Simulation summary

tetragonal Cs₅AuSn₄ (No. 82)
functional: DFT-r2SCAN
volumetric mass density: 4.49 g cm⁻³
E_compound − E_competing phases: 38 meV/atom
energy of cohesion: 2.36 eV per atom

rhombohedral sodium tantalate (No. 148), gap: HSE06, wavelength: 589, thickness: 500
functional: r²SCAN with independent particles and HSE06's gap, at 589 nm
n at 589 nm (for ħω < direct Eg): 1.92
birefringence at 589 nm (if below the direct band gap): 0.147

orthorhombic Tl₂PrAg₃Te₄ (No. 62)
functional: DFT-HSE06
remark: 4f levels left out
theoretical smallest direct band-gap energy Eg,dir: 1.46 eV

tetragonal Mg(BF₄)I (No. 138)
functional: a learned potential, at 300 K with vibrations, on a structure that the potential relaxed and DFT didn't
volume at 300 K from a machine-learned potential including vibrational effects: 17.29 Å³ per atom

WFeGe (F-43m)
functional: DFT-HSE06
theoretical smallest direct band-gap energy Eg,dir: 1.79 eV

half-Heusler lithium zinc arsenide, under biaxial strain of -1% in the (001) plane
functional: DFT-PBEsol
volume: 16.7 Å³ per atom

tetragonal Mg₂Pd₅ZnB₂ (No. 127)
functional: a learned potential, quasi-harmonic to first order, on a structure that the potential relaxed and DFT didn't
axial thermal expansivity (1/c)(dc/dT) at 300 K from an ML potential: 5.0 ppm/°C

orthorhombic WReB₄ (No. 25)
functional: DFT-r2SCAN
volumetric mass density: 12.28 g cm⁻³
E_compound − E_competing phases: 39 meV/atom
energy of cohesion: 7.08 eV per atom
DOS(EF): 0.28 per eV per atom

orthorhombic nitinol (No. 63), in the ZrNi lattice
functional: DFT-PBEsol
mean nearest-neighbour distance: 2.605 Å
mean Ti-site bond distance (CN = 7): 2.677 Å

tetragonal ordered Al₀.₅Ga₀.₅P (No. 115)
functional: DFT-PBE
maximum zone-centre vibrational frequency of the computational cell: 423.4 cm-1
AlP–GaP mixing energy (F-43m endmembers as reference): 3.082 meV/atom

ThGa (I41/amd)
functional: DFT-PBE
volumetric mass density: 9.72 g cm⁻³
energy of cohesion: 4.97 eV per atom
DOS(EF): 1.10 per eV per atom

cubic Ta₃AlC (No. 221)
functional: DFT-r2SCAN
E_f: -0.16 eV per atom

trigonal MoAlSi (No. 153)
functional: DFT-r2SCAN
volume: 14.2 Å³ per atom

G-type lanthanum disilicate
functional: DFT-r2SCAN
net spin moment: 0.00 μB per atom

tetragonal Hf₃Pd₄Bi₄ (No. 121)
functional: r²SCAN with spin-orbit coupling
VB-edge spin splitting Δv from r2SCAN: 30 meV
valence-band-edge Rashba constant calculated with r²SCAN: 0.54 eV Å
fraction of the valence-band-edge spin texture along a single axis (r2SCAN): 94 %
conduction-band-edge spin splitting calculated with r²SCAN: 11 meV
Rashba coupling strength αR at the bottom of the conduction band in r2SCAN: 0.54 eV Å

tetragonal CsAuSe₂ (No. 127)
functional: r²SCAN+rVV10
remark: without LO-TO splitting
ω_max(Γ): 227 cm-1

CaRu2P2 (I4/mmm)
functional: DFT-PBEsol
volume: 15.7 Å³ per atom

Cs4BaI6 (P4/mmm)
functional: r²SCAN+rVV10
volumetric mass density: 4.64 g cm⁻³
E_compound − E_competing phases: 60 meV/atom
energy of cohesion: 3.11 eV per atom

NaAs4O6I (P6/mmm), (0001) surface
functional: r²SCAN+rVV10
E_vac − E_VBM (semilocal DFT): 6.09 eV
CBM depth below vacuum (semi-local functional): 3.07 eV

monoclinic ordered HfSe₁.₅S₀.₅ (No. 8), two-dimensional crystal, 2 layers thick
functional: PBE+D3(BJ)
energy of cleavage: 0.43 J m-2

rhombohedral rhodium triphosphide (No. 167)
functional: DFT-r2SCAN
volumetric mass density: 4.96 g cm⁻³
E_compound − E_competing phases: 682 meV/atom
energy of cohesion: 3.89 eV per atom
DOS(EF): 0.22 per eV per atom
observed: RhP3 (CoAs3 type, Im-3): density 5.16 g/cm³

Tl2SiF6 (Fm-3m)
functional: DFT-PBE
theoretical band gap: 4.92 eV

rhombohedral KSnSb (No. 160)
functional: r²SCAN+rVV10, averaged at 300 K
direction-averaged hole mass: 0.34 m₀

orthorhombic potassium aluminate (No. 46)
functional: r²SCAN+rVV10
volumetric mass density: 2.86 g cm⁻³
E_compound − E_competing phases: 12 meV/atom
energy of cohesion: 5.43 eV per atom

ordered InCl₀.₅Br₀.₅, two-dimensional crystal, biaxially strained in plane by +3%
functional: HSE06@PBE
remark: doubtful
E_vac − E_VBM: 5.56 eV

tetragonal ordered Sc₀.₅In₀.₅N (No. 123), under biaxial strain of -3% in the (001) plane
functional: PET-OMat-S (machine-learned potential)
remark: doubtful
Tr(κL)/3 at 300 K: 14.18 W m⁻¹ K⁻¹
in-plane (⊥ c) lattice thermal conductivity at 300 K: 17.35 W m⁻¹ K⁻¹
lattice contribution to the c-axis thermal conductivity at 300 K: 7.838 W m⁻¹ K⁻¹
directionally averaged lattice thermal conductivity at 300 K without isotope scattering: 14.20 W m⁻¹ K⁻¹

orthorhombic Ta₂TiC₃ (No. 71)
functional: DFT-PBEsol
Debye temperature from elastic wave velocities: 662.8 K

LiRh6P4 (P-6m2)
functional: DFT-r2SCAN
bulk modulus B: 216 GPa

tetragonal trimanganese silicide (No. 139), in the Mn₃Ga lattice
functional: DFT-PBEsol
DOS within ~0.2 eV of EF: 0.592 states/eV per atom
mean Fermi velocity ⟨vF⟩: 2.828 10⁵ m/s
spin polarisation near the Fermi level: -53.73 %
highest spin magnetic moment among all atomic sites: 2.604 μ_B
observed: unstrained Mn3Si (Heusler type, Fm-3m): ordered moment 2 μB (for Mn, Mn I site, approximate)

PdNi2 (Immm), (100) surface, 4.0 Å film
functional: BLYP
remark: doubtful: it includes the strain energy of another functional's geometry
γ_surf: 1.60 J m-2

ZrBr2 (R3m)
functional: DFT-r2SCAN
conduction-band density of states effective mass: 2.22 m₀
smallest principal value of the conduction-band effective mass tensor: 0.66 m₀
effective electron mass mn* in the direction of largest mass: 0.70 m₀
energy of the next band above the CBM at the same k-point, relative to the CBM: 1.19 eV
m*_DOS,h: 3.13 m₀
effective hole mass mh* along the direction of smallest mass: 0.46 m₀

rhombohedral AgCdF₃ (No. 161)
functional: DFT-r2SCAN
dimensionless Fröhlich parameter α (electrons): 3.64
binding energy of the large electron polaron: 123.1 meV
average energy of the polar LO modes: 32 meV
clamped-ion dielectric constant ε∞ for polaron modeling: 2.82
total (electronic + ionic) dielectric constant used for polaron modeling: 10.7